Simulation summary

triclinic In3GaAl8Sb12 [P1, #1] by HSEsol -> net magnetic moment 0.00 μB/atom
tetragonal ordered Ni3Ge0.5Si0.5 [P4/mmm, #123] by DFT (r2SCAN) (remark: the magnetic order is undecided) -> net magnetic moment 0.03 μB/atom
tetragonal Mn3FePt4 [P4/mmm, #123], same cell size and shape as Mn3FeCo4 by DFT (r2SCAN) -> net magnetic moment 2.08 μB/atom
monoclinic Mn4P3 [C2/m, #12], at 12 GPa by SOGGA -> net magnetic moment 0.98 μB/atom
Mg2Be8C5 [I4/mmm] by DFT (r2SCAN) -> net magnetic moment 0.00 μB/atom
orthorhombic Ba2MnSe4 [Fmmm, #69] by BEEF-vdW (remark: not the ground state) -> net magnetic moment 0.00 μB/atom
PbCuF5 [C2/c] by DFT (r2SCAN) -> net magnetic moment 0.00 μB/atom
rhombohedral Ni6ZnP [R-3m, #166] by DFT (r2SCAN) -> net magnetic moment 0.00 μB/atom